Computed values

| formula | space group | functional | total magnetic moment per formula unit [μB] |
|---|---|---|---|
| tetragonal LiBeAs | P4/nmm, #129 | r²SCAN+rVV10 | 0.00 |